DFT results

amorphous Si65Sr20B15 oxynitride with 47% N
functional: r2SCAN
remark: a learned potential made the glass
ε(0): 7.417

rhombohedral CoRh$_{2}$GeO$_{6}$ (R3)
functional: r²SCAN+U shifted to the HSE06 gap
static refractive index n(0): 2.55
electronic contribution to the dielectric constant: 6.52
refractive index at a wavelength of 589 nm: 2.73
long-wavelength Δn: 0.054
birefringence value (Δn) at λ = 589 nm: 0.082
Abbe number V$_{d}$: 10